Simulation summary

compound; space group; case; theory; remark; result
MgZrIrIn; F-43m, no. 216; absolute temperature 300 K; r2SCAN; -; "median free path ℓ of the phonons that carry heat 23 nm; median heat-carrier speed 2.2 km s⁻¹; median heat-carrier lifetime 9.6 ps"
Hf-Y-La-O-N glass (cation ratio Hf:Y:La = 76:18:6, N/(N+O) = 0.24); -; -; r²SCAN+rVV10; a learned potential made the glass; "vibrational specific heat (harmonic, T = 500 K) 0.324 J g⁻¹ K⁻¹; vibrational specific heat (harmonic, T = 600 K) 0.334 J g⁻¹ K⁻¹"
Ti2MnFe; Fm-3m, no. 225; (110)-oriented surface, slab thickness = 8.3 Å; BEEF-vdW; doubtful; "density of states within about 0.2 eV of the Fermi energy 1.038 states/eV per atom; near-EF spin polarization -42.63 %; highest spin moment of any atom 2.623 μB"
Cs3TlU2Se6; C2/m, no. 12; -; HSE06; -; calculated bandgap energy 1.7 eV